* AgAuGa<sub>2</sub>Sc<sub>4</sub> (R-3m): r2SCAN energy above hull 16 meV/atom, cohesive energy 4.14 eV/atom, states at Fermi level 0.53 per eV per atom, unenhanced Sommerfeld coefficient 10.00 mJ/(mol K²), density 6.70 g/cm³, formation energy with spin-orbit coupling -0.634 eV/atom
* Au<sub>2</sub>Zn<sub>6</sub>Zr (C2/m): r2SCAN energy above hull 65 meV/atom, cohesive energy 2.59 eV/atom, states at Fermi level 0.30 per eV per atom, unenhanced Sommerfeld coefficient 6.48 mJ/(mol K²), density 10.26 g/cm³, formation energy with spin-orbit coupling -0.227 eV/atom
* Ag<sub>3</sub>PdSr<sub>2</sub>Zn<sub>4</sub> (P-4m2): r2SCAN energy above hull 57 meV/atom, cohesive energy 2.51 eV/atom, states at Fermi level 0.44 per eV per atom, unenhanced Sommerfeld coefficient 10.4 mJ/(mol K²), density 6.80 g/cm³
* FeNiPtV (I-4m2): r2SCAN energy above hull 70 meV/atom, cohesive energy 5.24 eV/atom, states at Fermi level 0.76 per eV per atom, unenhanced Sommerfeld coefficient 7.20 mJ/(mol K²), density 11.68 g/cm³, formation energy with spin-orbit coupling -0.321 eV/atom